Calculated properties

According to PBEsol, HfZr4WN6 (space group P3m1) (remark: without LO-TO splitting) has a highest-frequency Γ mode without LO–TO splitting of 646 cm^-1.

According to PBEsol, epsilon-Cu3Sn (space group Pmmn) ([010]–[100] shear strain: +4.5%) (remark: without LO-TO splitting) has a highest-frequency Γ mode without LO–TO splitting of 228 cm^-1.

According to HSE06, ordered OsSi0.75Ge0.25 (space group R3) (with the lattice vectors of V4Si3Ge) (remark: without LO-TO splitting) has a highest-frequency Γ mode without LO–TO splitting of 496 cm^-1.

According to r²SCAN, CoCuPd8 (space group Cmmm) (remark: without LO-TO splitting) has a highest-frequency Γ mode without LO–TO splitting of 236 cm^-1.